{"formula": "Cu5FeSc2Ga3AlO13", "sg": "No. 156", "xc": "r2SCAN+U", "volume of the conventional unit cell (Z = 1) [Å³]": 282.8}
{"formula": "Ga2B2P3Sb", "sg": "No. 160", "xc": "MACE-MPA-0 (machine-learned potential)", "conventional cell volume (hexagonal axes) [Å³]": 429.9, "number of atoms in the cell": 24, "volume per atom [Å³]": 17.91}
{"formula": "BaPbZr2O6", "sg": "Pm", "xc": "MACE-MPA-0 (machine-learned potential)", "volume of the conventional unit cell [Å³]": 153.8, "number of atoms in the cell": 10}
{"formula": "LaTaO4", "sg": "P-4m2", "xc": "PBE", "unit cell volume [Å³]": 76.65, "number of atoms in the cell": 6}
{"formula": "NbOF3 (niobium oxytrifluoride)", "sg": "No. 63", "xc": "r2SCAN+rVV10", "unit cell volume [Å³]": 256.2, "number of formula units Z": 4, "volume per atom [Å³]": 12.81}
{"formula": "orthorhombic dysprosium aluminate", "xc": "r2SCAN", "unit-cell volume [Å³]": 202.8, "number of atoms in the cell": 20}
{"formula": "Ra3BiMnF5", "sg": "No. 129", "xc": "r2SCAN+U", "unit cell volume (20 atoms) [Å³]": 482.4}
{"formula": "CsCdP", "sg": "No. 194", "xc": "HSE06", "conventional cell volume [Å³]": 197.5, "number of formula units Z": 2}
{"formula": "Mg13Mn", "sg": "C2/m", "xc": "PBEsol", "remark": "not the ground state", "unit cell volume [Å³]": 608.9, "number of atoms in the cell": 28}
{"formula": "MnHfH6", "sg": "No. 166", "xc": "PBEsol", "unit cell volume (hexagonal axes) [Å³]": 152.1, "number of atoms in the cell": 24}
{"formula": "alpha-PtO2", "sg": "P-3m1", "xc": "SCAN+rVV10", "unit cell volume (Z = 1) [Å³]": 33.94}
{"formula": "Rb2K4O3", "sg": "No. 63", "xc": "r2SCAN", "volume of the conventional unit cell (Z = 4) [Å³]": 824.4}
{"formula": "CeCoIn5", "sg": "No. 123", "xc": "revPBE", "unit-cell volume [Å³]": 167.1, "number of atoms in the cell": 7}
{"formula": "Y2Au2Zn15", "sg": "No. 166", "xc": "r2SCAN", "cell volume (hexagonal axes, 57 atoms) [Å³]": 903.4, "volume per atom [Å³]": 15.85}
{"formula": "CsUAuTe3", "sg": "No. 63", "xc": "r2SCAN", "unit-cell volume (24 atoms) [Å³]": 875.1, "volume per atom [Å³]": 36.46}
{"formula": "Li3Rh", "sg": "No. 225", "xc": "r2SCAN", "unit-cell volume (Z = 4) [Å³]": 213.4, "volume per atom [Å³]": 13.34}
{"formula": "VO (vanadium monoxide)", "sg": "No. 189", "xc": "r2SCAN", "unit cell volume [Å³]": 61.74, "number of formula units Z": 3}
{"formula": "YHf2Rh3", "sg": "No. 123", "xc": "r2SCAN", "unit cell volume [Å³]": 109.8, "number of atoms in the cell": 6, "volume per atom [Å³]": 18.30}
{"formula": "LuPd3B", "sg": "Pm-3m", "xc": "MACE-MPA-0 (machine-learned potential)", "cell volume V [Å³]": 77.89, "number of atoms in the cell": 5}
{"formula": "La8P4S3", "sg": "No. 12", "xc": "r2SCAN+D4", "unit cell volume [Å³]": 844.2, "number of atoms in the cell": 30}
{"formula": "Ba2AgUO6", "sg": "No. 87", "xc": "r2SCAN", "volume of the unit cell (20 atoms) [Å³]": 319.6}
{"formula": "RhB2", "sg": "Pmmn", "xc": "SevenNet-l3i5 (machine-learned potential)", "conventional cell volume (6 atoms) [Å³]": 55.24, "volume per atom [Å³]": 9.207}
{"formula": "MgHgO2", "sg": "No. 166", "xc": "r2SCAN+rVV10", "unit cell volume (hexagonal axes, 12 atoms) [Å³]": 157.6}
{"formula": "C2BrNO", "sg": "No. 2", "xc": "r2SCAN+D3(BJ)", "unit cell volume [Å³]": 189.1, "number of atoms in the cell": 10}
{"formula": "Ag6Au2TeSe3", "sg": "No. 146", "xc": "PBEsol", "unit cell volume (hexagonal axes) [Å³]": 793.4, "number of formula units Z": 3}
{"formula": "V5Te4", "sg": "No. 87", "xc": "r2SCAN", "remark": "doubtful", "conventional cell volume [Å³]": 415.0, "number of atoms in the cell": 18, "volume per atom [Å³]": 23.06}
{"formula": "Ti2C (dititanium carbide)", "sg": "No. 164", "xc": "MACE-MPA-0 (machine-learned potential)", "volume of the conventional unit cell (3 atoms) [Å³]": 39.78, "volume per atom [Å³]": 13.26}
{"formula": "PdAl2F8", "sg": "C2/m", "xc": "rev-vdW-DF2", "remark": "doubtful", "unit-cell volume (Z = 2) [Å³]": 315.2}
{"formula": "BaSiN2", "sg": "No. 160", "xc": "PET-MAD-S 1.6+D3(BJ) (machine-learned potential)", "unit cell volume (hexagonal axes, Z = 3) [Å³]": 183.6}
{"formula": "L21 Mn2VGa", "xc": "SCAN", "unit cell volume (Z = 4) [Å³]": 217.8}
{"formula": "CaF2-type PtGa2", "xc": "PBE", "unit cell volume (Z = 4) [Å³]": 219.9}
{"formula": "Fe2Al", "sg": "No. 164", "xc": "r2SCAN", "conventional cell volume [Å³]": 73.62, "number of atoms in the cell": 6, "volume per atom [Å³]": 12.27}